Simulation summary

crystal & space group & method & states at the Fermi level [per eV per atom] \\
\hline
Y$_4$Au$_3$Sn & No. 25 & DFT (r2SCAN) & 0.65 \\
SrCuSn & No. 44 & DFT (r2SCAN) & 0.39 \\
Ni1 O6 Ru1 Sr2 & Fm-3m & r2SCAN+U & 0.42 \\
FeTi$_3$Te$_6$ & No. 148 & DFT (r2SCAN) & 0.37 \\
Ti$_2$CrNiIr$_2$Al$_2$ & No. 115 & DFT (r2SCAN) & 0.49 \\
CaMg9Pt2 & I41/amd & DFT (r2SCAN) & 0.56 \\
La3Ni2Ga & P21/c & DFT (r2SCAN) & 0.95 \\
Sc$_3$Zr$_2$Ag & No. 123 & DFT (r2SCAN) & 1.10 \\
MgV2Pt9 & P4/mmm & DFT (r2SCAN) & 0.71 \\
Sc$_3$Ni$_2$Al$_7$ & No. 166 & DFT (r2SCAN) & 0.48 \\
Sr$_2$CaZn$_2$ & No. 127 & DFT (r2SCAN) & 0.99 \\
Hf$_3$P$_2$ & No. 62 & DFT (r2SCAN) & 0.41 \\
Mg$_2$RhIn$_5$ & No. 63 & DFT (r2SCAN) & 0.35 \\
Nb$_2$MoRh & No. 123 & DFT (r2SCAN) & 0.79 \\
Cu2Au3Al & Cmmm & DFT (r2SCAN) & 0.27 \\
Ti2Co4Al3 & P-3m1 & DFT (r2SCAN) & 0.46 \\